Simulation summary

Q: What does PBEsol give for Si: silicon with 3 Si removed, in charge state −1, structure 37e1cb?
A: The energy from the start is 0.00 eV.